DFT results

Crystal & Space group & Case & Theory & Electron work function [eV] \\
\hline
La6PtSn2 & P-62m & (11-20) surface, ending in 2 La over PtSn2 & r²SCAN & 2.8 \\